First-principles data

compound & symmetry & method & remark & result \\
\hline
monoclinic Cu₂ZnSiO₄ & No. 12 & r²SCAN+rVV10 & - & unit cell volume (16 atoms) 163.8 Å³; volume per atom 10.24 Å³ \\
Cu2NiSi & P4/nmm & DFT (r2SCAN) & - & unit cell volume (Z = 2) 89.68 Å³; volume per atom 11.21 Å³ \\
monoclinic hafnia & No. 12 & vdW-DF3-opt2 & - & unit cell volume 347.1 Å³; number of formula units Z 8 \\
tetragonal Li₂CrCoP₂ & No. 115 & DFT-PBE & - & unit cell volume (6 atoms) 83.20 Å³ \\
tetragonal barium peroxide & No. 139 & DFT-PBE & - & unit cell volume 101.8 Å³; number of atoms in the cell 6 \\
orthorhombic Zr₂ZnAl & No. 38 & DFT-PBEsol & - & unit cell volume 150.5 Å³; number of formula units Z 2; volume per atom 18.81 Å³ \\
orthorhombic MgNiGa & No. 63 & DFT (r2SCAN) & - & unit cell volume (Z = 8) 346.6 Å³ \\
hexagonal titanium monoxide & No. 187 & GFN1-xTB (tight binding) & - & unit cell volume (Z = 1) 20.72 Å³; volume per atom 10.36 Å³ \\
Ag3O & P-31m & AM05 & - & unit cell volume 118.2 Å³; number of formula units Z 2 \\
BeS & P42/mnm & DFT (LDA) & - & unit cell volume 115.4 Å³; number of atoms in the cell 8; volume per atom 14.42 Å³ \\
orthorhombic WSnS₄ & No. 51 & r²SCAN+rVV10 & doubtful: it relaxed to a cell whose proportions differ from the given one's by over 8% & unit cell volume 254.7 Å³; number of formula units Z 2 \\
Cd2GeS4 & I-4 & DFT (r2SCAN) & - & unit cell volume (Z = 2) 335.2 Å³ \\
AgInS2 & Pna21 & DFT (r2SCAN) & - & unit cell volume 394.4 Å³; number of atoms in the cell 16; volume per atom 24.65 Å³ \\
Hf4CN & I-4m2 & DFT-PBEsol & - & unit cell volume (12 atoms) 187.9 Å³; volume per atom 15.66 Å³ \\
NaGaH3 & P21/c & DFT (r2SCAN) & - & unit cell volume (20 atoms) 283.6 Å³ \\
monoclinic Y₂AgAu₆ & No. 12 & DFT (r2SCAN) & - & unit cell volume 360.9 Å³; number of atoms in the cell 18 \\